Simulation summary

## Rb2CaThO4 in No. 10, +1.2% biaxial strain parallel to (010)
r²SCAN results
static dielectric constant: 14.0

## Na2BaPbBr6 in No. 146
r²SCAN+rVV10 results
electron density-of-states effective mass: 1.2 m0
effective density of states for electrons at T = 300 K: 3.4e+19 cm⁻³
gap to the next-higher conduction band: 0.44 eV
hole effective mass m_h*: 3.2 m0
valence-band density-of-states effective mass: 7.0 m0
N_v at 300 K: 4.7e+20 cm⁻³

## SOCl2 in P21/m
r²SCAN+D3(BJ) results
remark: without LO-TO splitting
ω_max(Γ): 1246 1/cm

## Sr2PO3N in Pnma, C on N's site, in the growth that favours it most
r²SCAN with HSE06 band edges results
energy of defect formation with the Fermi level at the gap centre: 2.54 eV